DFT results

Q: What does rVV10 give for CuH4CoO4 [P-1]?
A: The volume of the conventional unit cell is 82.88 Å³, the number of atoms in the cell is 10 and the volume per atom is 8.288 Å³.

Task: estimate the r2SCAN result for HfSnS3 [P21/c].
Answer: unit cell volume 469.0 Å³ and number of formula units Z 4

Task: estimate the HSE06 result for ordered Sn0.6Si0.4 [Imm2].
Answer: volume of the unit cell (20 atoms) 569.9 Å³

Q: What does r2SCAN+SOC give for ScAu4In [Cmmm]?
A: The volume of the conventional unit cell (12 atoms) is 219.9 Å³.

Task: estimate the MACE-MPA-0 (machine-learned potential) result for NaInRuH6 [P312].
Answer: cell volume V 101.5 Å³ and number of formula units Z 1

Task: estimate the PBEsol result for Co6In2SnSb [P-6m2].
Answer: unit cell volume 150.6 Å³ and number of formula units Z 1

Q: What does r2SCAN give for Pb5Se4Te [Immm]?
A: The volume of the unit cell is 611.1 Å³ and the number of formula units Z is 2.

Task: estimate the MACE-MPA-0 (machine-learned potential) result for IrPtAl2 [Cmmm].
Answer: unit cell volume (Z = 2) 113.8 Å³

Task: estimate the PET-OMat-S (machine-learned potential) result for Zr3WN4 [Pmm2].
Answer: unit cell volume 92.29 Å³ and number of atoms in the cell 8

Task: estimate the PBE+D3(BJ) result for AlBNP [P3m1].
Answer: unit cell volume 106.8 Å³ and number of formula units Z 2

Task: estimate the r2SCAN result for YSc2InAs4 [I4/mmm].
Answer: volume of the conventional unit cell (Z = 2) 359.7 Å³

Q: What does LDA give for AlCu2 [I4/mmm]?
A: The volume of the unit cell (6 atoms) is 71.27 Å³.

Q: What does r2SCAN+rVV10 give for Ni3CuGe3Si [Pm]?
A: The unit cell volume (8 atoms) is 105.9 Å³.

Task: estimate the rev-vdW-DF2 result for zirconium trisulfide [P2_1/m].
Answer: unit cell volume 166.3 Å³ and number of atoms in the cell 8

Q: What does r2SCAN give for Sr2WO5 [Cmcm]?
A: The unit cell volume is 534.7 Å³ and the number of atoms in the cell is 32.

Q: What does r2SCAN+rVV10 give for Te6O11Br2 [Cmcm]?
A: The unit cell volume is 1262 Å³ and the number of formula units Z is 4.

Task: estimate the SevenNet-l3i5 (machine-learned potential) result for TaMoCo4 [F-43m].
Answer: unit cell volume 297.4 Å³, number of atoms in the cell 24 and volume per atom 12.39 Å³

Task: estimate the PBE result for MgCu4O5 [R-3m].
Answer: unit cell volume (hexagonal axes, 30 atoms) 288.3 Å³

Task: estimate the r2SCAN+rVV10 result for Co3Fe2O5(OH)5 [P1].
Answer: unit cell volume 163.4 Å³ and number of formula units Z 1

Task: estimate the HSE12s result for Pd5Cu4 [I4/mmm].
Answer: cell volume V 248.8 Å³ and number of formula units Z 2

Q: What does TM give for Y3Ru2In [P4/mmm]?
A: The unit cell volume is 129.2 Å³ and the number of formula units Z is 1.

Q: What does r2SCAN+SOC give for W3Te4 [P6_3/m]?
A: The volume of the conventional unit cell is 343.5 Å³, the number of formula units Z is 2 and the volume per atom is 24.54 Å³.

Task: estimate the r2SCAN result for CaBi2Ta2O9 [Cmc21].
Answer: cell volume V (56 atoms) 749.3 Å³ and volume per atom 13.38 Å³

Task: estimate the r2SCANh result for Lu3CuSiS7 [P6_3].
Answer: cell volume 546.0 Å³ and number of formula units Z 2